With PET-OMat-S (machine-learned potential), we obtain for SnAl₂Ga₄Li₄Ge (Cm) a conventional cell volume of 451.7 Å³ and a number of formula units Z of 2.